First-principles data

compound & symmetry & functional & result \\
\hline
cubic TaNb₃Rh₁₂ & Im3̄m, No. 229 & MACE-MPA-0 (machine-learned potential) & conventional cell volume 477.8 Å³; number of formula units Z 2; volume per atom 14.93 Å³ \\
monoclinic MoSeCl₃ & C2/m, No. 12 & r2SCAN+rVV10 & conventional cell volume 470.0 Å³; number of atoms in the cell 20; volume per atom 23.50 Å³ \\
chalcopyrite zinc tin arsenide & I4̄2d, No. 122 & r2SCAN+rVV10 & conventional cell volume (Z = 4) 399.5 Å³ \\
orthorhombic CuTaO₃ & Pnma, No. 62 & r2SCANh & conventional cell volume 222.8 Å³; number of atoms in the cell 20 \\
monoclinic Sr₂AlH₇ & C2/c, No. 15 & DFT-HSE06 & conventional cell volume 953.6 Å³; number of formula units Z 8 \\
monoclinic CdMg₂S₂O & Cm, No. 8 & DFT-PBEsol & conventional cell volume (24 atoms) 459.5 Å³ \\
NaBC & P63/mmc & LAK & conventional cell volume 56.36 Å³; number of atoms in the cell 6 \\
NaTb2Mg2Zr4B10 & P-3m1 & r2SCAN+rVV10 & conventional cell volume 263.1 Å³; number of formula units Z 1 \\
ThIrGa & P-62m & DFT-r2SCAN & conventional cell volume (Z = 3) 184.9 Å³ \\
trigonal Mg₆SeTe₅ & P3m1, No. 156 & DFT (LDA) & conventional cell volume 381.7 Å³; number of atoms in the cell 12 \\
rhombohedral In₈NAs₇ & R3, No. 146 & DFT-r2SCAN & conventional cell volume (hexagonal axes) 1167 Å³; number of formula units Z 3 \\
zincblende indium(III) phosphide & F4̄3m, No. 216 & DFT-PBEsol & conventional cell volume (Z = 4) 203.1 Å³ \\
tetragonal Nb₂MoSi₂ & P4/mbm, No. 127 & DFT-r2SCAN & conventional cell volume 153.2 Å³; number of formula units Z 2 \\
monoclinic MgCd₃S₂Se₂ & Cm, No. 8 & PW91 & conventional cell volume 435.7 Å³; number of formula units Z 2; volume per atom 27.23 Å³ \\
Au2Ge3 & P63/mmc & DFT-PBEsol & conventional cell volume (10 atoms) 196.8 Å³ \\
tetragonal titanium diselenide (TiSe₂) & I4₁/amd, No. 141 & DFT-r2SCAN & conventional cell volume (Z = 4) 275.5 Å³; volume per atom 22.96 Å³ \\
Y3IrO & Cmcm & DFT-r2SCAN & conventional cell volume (Z = 4) 406.4 Å³ \\
Ag3Au2In5Se10 & P1 & r2SCAN+rVV10 & conventional cell volume 546.8 Å³; number of atoms in the cell 20; volume per atom 27.34 Å³ \\
RuIrCo & Pmm2 & DFT-r2SCAN & conventional cell volume (6 atoms) 78.42 Å³ \\
cubic Pb₄C₃Ge & P4̄3m, No. 215 & DFT (LDA) & conventional cell volume (8 atoms) 158.3 Å³ \\
Ga2Si2O7 & C2/m & DFT-PBEsol & conventional cell volume 229.1 Å³; number of atoms in the cell 22 \\
monoclinic antimony triselenide (Sb₂Se₃) & C2/m, No. 12 & PBE+D3 & conventional cell volume 560.8 Å³; number of formula units Z 4; volume per atom 28.04 Å³ \\
HfZr2Ti2N5 & I4/mmm & DFT-PBE & conventional cell volume 223.3 Å³; number of formula units Z 2 \\
orthorhombic zinc germanate (Zn₂GeO₄) & Pnma, No. 62 & DFT-r2SCAN & conventional cell volume 366.8 Å³; number of atoms in the cell 28 \\
tetragonal LiZr₂Si₂ & P4/mbm, No. 127 & DFT-PBE & conventional cell volume 175.9 Å³; number of atoms in the cell 10 \\
monoclinic SrHOCl & C2/m, No. 12 & SevenNet-l3i5 (machine-learned potential) & conventional cell volume 314.2 Å³; number of formula units Z 4 \\
NaLiCdSiSe4 & Pc & r2SCAN+rVV10 & conventional cell volume 411.2 Å³; number of formula units Z 2; volume per atom 25.70 Å³ \\
monoclinic TiTa₂IrCo₈ & Cm, No. 8 & DFT-PBE & conventional cell volume 293.5 Å³; number of atoms in the cell 24 \\
paramontroseite VO2 & Pnma & DFT-r2SCAN & conventional cell volume 128.3 Å³; number of formula units Z 4 \\
BeV4O9 & P4/n & r2SCANh & conventional cell volume (Z = 2) 311.1 Å³ \\
rhombohedral LN & R3c, No. 161 & DFT-PBEsol & conventional cell volume (hexagonal axes, 30 atoms) 315.6 Å³ \\
MgY2Au & P4/mmm & DFT-PBEsol & conventional cell volume (Z = 1) 96.37 Å³ \\